DFT results

[r2SCAN+rVV10] Gd2Cl5 (P21/m): magnetic moment = 2.14 μB/atom